{"compound": "quadruple perovskite Ru₄Cu₃CaO₁₂", "system": "neutral point defect v_Ca, Ca-rich conditions", "method": "r²SCAN", "ΔE_f without atomic relaxation [eV]": 6.62, "ΔM_tot [μ_B]": 2}
{"compound": "Ta₃C₂", "space_group": "P3̄m1", "method": "r²SCAN", "imaginary part of the interband dielectric function at 0.5 eV": 84, "imaginary part of the interband dielectric function at 0.75 eV": 53, "imaginary part of the interband dielectric function at 1 eV": 39, "imaginary part of the interband dielectric function at 1.25 eV": 30, "imaginary part of the interband dielectric function at 1.5 eV": 28, "imaginary part of the interband dielectric function at 2 eV": 25}
{"compound": "MgCN₂", "space_group": "R3̄m", "method": "r2SCANh", "average volume per atom [A^3/atom]": 11}
{"compound": "RhAuO₂", "space_group": "P6₃/mmc", "method": "PBEsol", "average volume per atom [A^3/atom]": 12}
{"compound": "Sn₄AgPd₂(101̄1) slab", "space_group": "R3̄m", "system": "slab thickness = 3.7 Å", "method": "MACE-MPA-0 (machine-learned potential)", "surface energy γ [J/m^2]": 0.5}
{"compound": "Mn₄Be₃Si₃O₁₂Se", "space_group": "P4̄3n", "system": "T = 600 K", "method": "r2SCAN+U", "upper cut-off frequency enclosing 50% of the integrated spectral thermal conductivity κ(ω) for 100 nm grains [cm-1]": 65, "upper cut-off frequency enclosing 90% of the integrated spectral thermal conductivity κ(ω) for 100 nm grains [cm-1]": 200}
{"compound": "Sn₂Co₂₁B₆", "space_group": "Fm3̄m", "method": "r²SCAN", "N(E_F) with SOC [per eV per atom]": 0.92}
{"compound": "AgCu₄La₂Ge₃", "space_group": "P4̄m2", "method": "r²SCAN", "average QTAIM charge of La [e]": 1.55, "average QTAIM charge of Cu [e]": -0.24, "average QTAIM charge of Ag [e]": -0.33, "average QTAIM charge of Ge [e]": -0.60}
{"compound": "PtCaTeO₆", "space_group": "P312", "system": "T = 600 K", "method": "r²SCAN", "median velocity of phonons carrying heat along the best-conducting direction [km s⁻¹]": 2.3, "median relaxation time τ of the heat carriers in the direction of maximum thermal conductivity [ps]": 6.9}
{"compound": "glassy SnO₂", "system": "point defect Ge_Sn, average over sites", "method": "r²SCAN", "remark": "the same calculation in HSE06 failed its lab check; a learned potential made the glass", "(0/+) charge transition level above the VBM [eV]": 0.16}
{"compound": "In₃AuCo₂Ni₄", "space_group": "Pm", "system": "(001) in-plane biaxial strain of +1.5%", "method": "PBEsol", "a-axis lattice constant [Å]": 5.207, "b lattice parameter [Å]": 4.080, "length of lattice vector c [Å]": 7.170, "ρ [g/cm³]": 9.764, "mean NN distance [Å]": 2.455, "minimum first-shell distance around Co [Å]": 2.327}
{"compound": "Sn₂S₃O₁₂", "space_group": "P1̄", "method": "r²SCAN", "C11 [GPa]": 88.0, "C12 [GPa]": 21.5, "C13 [GPa]": 8.6, "C22 [GPa]": 49.1, "C23 [GPa]": 13.9, "C33 [GPa]": 75.9}
{"compound": "Ir6Zn5Ga", "space_group": "Immm", "method": "r²SCAN", "Ir–Ga nearest-neighbor distance [Å]": 2.58, "Ir–Zn nearest-neighbor distance [Å]": 2.59}
{"compound": "Nb₃ScCa₄N₈", "space_group": "R3̄m", "method": "r²SCAN", "ω_p [eV]": 3.90, "root-mean-square Fermi velocity [×10⁵ m/s]": 5.72, "λ × ρ_0 [×10⁻¹⁶ Ω m²]": 19.3, "ħω_p,min [eV]": 3.39, "maximum plasma frequency [eV]": 4.13, "ρ_0λ along the best axis [×10⁻¹⁶ Ω m²]": 17.7}
{"compound": "Ir₂RhMg₆", "space_group": "P3̄m1", "method": "r²SCAN", "average volume per atom [A^3/atom]": 16}
{"compound": "KNbS2", "space_group": "P63/mmc", "method": "r²SCAN", "shear modulus μ [GPa]": 49, "elastic modulus [GPa]": 122}
{"compound": "Al₃CuNiPdY₃", "space_group": "P3", "system": "neutral point defect Ni_Al, 27-atom simulation cell, with respect to the elemental phases", "method": "vdW-DF-C09", "remark": "doubtful: it includes the strain energy of another functional's geometry", "formation energy E_f [eV]": 1.0}
{"compound": "SnHPO₃", "space_group": "Cc", "method": "r2SCAN+rVV10", "phonon contribution to the Helmholtz free energy (T = 50 K) [meV/atom]": 110, "phonon contribution to the Helmholtz free energy (T = 100 K) [meV/atom]": 107, "phonon contribution to the Helmholtz free energy (T = 200 K) [meV/atom]": 97, "phonon contribution to the Helmholtz free energy (T = 298 K) [meV/atom]": 80, "phonon contribution to the Helmholtz free energy (T = 1000 K) [meV/atom]": -157}
{"compound": "GeSn₂C₃", "space_group": "P3m1", "method": "PBEsol", "average volume per atom [A^3/atom]": 15}
{"compound": "La₂GeN", "space_group": "Cmcm", "method": "r²SCAN", "absolute value of eQV_zz/h at the nitrogen nucleus [MHz]": 2.27, "highest zero-field quadrupole resonance frequency of the N nuclei [MHz]": 1.73}
{"compound": "Ga2AlPSe3", "space_group": "Cm", "system": "on the lattice of Ga2AlAsSe3", "method": "HSE06", "mean NN distance [Å]": 2.382, "⟨d_NN⟩ (P site, 4-fold coordination) [Å]": 2.407}
{"compound": "CuSrLiO₂", "space_group": "P2/c", "method": "r²SCAN", "ΔH_f [eV atom⁻¹]": -1.9}
{"compound": "Sn₂BaS₃", "space_group": "P2₁/m", "system": "T = 300 K", "method": "r2SCAN+rVV10", "single-grain lattice thermal conductivity κ_l (a axis, 100 nm grain) [W m⁻¹ K⁻¹]": 0.75, "phonon thermal conductivity in the b direction inside one 100 nm grain [W m⁻¹ K⁻¹]": 0.75, "phonon thermal conductivity in the c direction inside one 100 nm grain [W m⁻¹ K⁻¹]": 0.68}
{"compound": "Rb3Ac2BiS6", "space_group": "C2/m", "system": "Rb on Ac's site", "method": "r2SCAN+rVV10 with HSE06 band edges", "remark": "further charges may be stable", "emission FWHM at room temperature for electron capture in charge state -1 [eV]": 0.46}
{"compound": "Cu₃SnP₄O₁₆(010) slab", "space_group": "Pm", "system": "top layer 2 O, then Cu₂P₂O₄", "method": "r²SCAN", "work function Φ [eV]": 8.1}
{"compound": "LaFeSi3", "space_group": "I4mm", "method": "HSE06", "remark": "doubtful: it includes the strain energy of another functional's geometry", "ΔH_f [eV atom⁻¹]": -0.3}
{"compound": "CdAg₂SiTeSe₃", "space_group": "Cm", "method": "r2SCAN+rVV10 and r2SCAN", "remark": "signs depend on the cell's orientation", "piezoelectric constant d11 [pC/N]": -0.4, "piezoelectric constant d12 [pC/N]": 2.1, "piezoelectric constant d13 [pC/N]": -1.0, "piezoelectric constant d15 [pC/N]": 14.1, "piezoelectric constant d24 [pC/N]": -12.1, "piezoelectric constant d26 [pC/N]": -0.9}
{"compound": "Sr3As", "space_group": "R-3m", "method": "r2SCAN+rVV10", "imaginary part of the interband dielectric function at 0.5 eV": 20, "imaginary part of the interband dielectric function at 0.75 eV": 14, "imaginary part of the interband dielectric function at 1 eV": 11, "imaginary part of the interband dielectric function at 1.25 eV": 7.5, "imaginary part of the interband dielectric function at 1.5 eV": 7.6, "imaginary part of the interband dielectric function at 2 eV": 5.5}
{"compound": "Pb₃Ir₂", "space_group": "P3̄m1", "method": "LAK", "density of electronic states g(E) within roughly 0.4 eV on either side of the Fermi level [states/eV per atom]": 0.443}
{"compound": "In₂CaS₄", "space_group": "Cccm", "method": "r²SCAN", "C44 [GPa]": 10.5, "C55 [GPa]": 16.2, "C66 [GPa]": 18.6}
{"compound": "Al₂GaP₂N", "space_group": "Imm2", "method": "PBEsol0", "calculated VBM–CBM gap [eV]": 2.3}
{"compound": "Au5GaAl", "space_group": "Imma", "method": "r²SCAN", "L*": 91, "a*": 0.00, "color parameter b*": 7, "chroma (C*_ab)": 7}